{"formula": "lithium azide", "sg": "C2/m", "xc": "GGA-PBEsol", "C33 [GPa]": 143, "C44 [GPa]": 3.7, "C66 [GPa]": 20.1}
{"formula": "La1 Pu1 S4 Y2", "sg": "P2/m", "xc": "r²SCAN", "mean energy of the filled plutonium 5f states measured from the Fermi level [eV]": -0.89, "per-atom electron population of the occupied S(3p) states": 4.5, "mean energy of the filled sulfur 3p states measured from the Fermi level [eV]": -5.11}
{"formula": "Ba1 Ge1 Ni1 O1", "sg": "P4/nmm", "xc": "r2SCAN+rVV10", "density ρ [g/cm³]": 6.73, "E_hull (compound itself excluded from the hull) [meV per atom]": 60, "cohesion energy [eV per atom]": 5.01, "DOS(EF) [per eV per atom]": 0.35}
{"formula": "Al5 Ni4 Ta1", "sg": "P4/mmm", "xc": "r²SCAN", "bulk modulus B [GPa]": 176}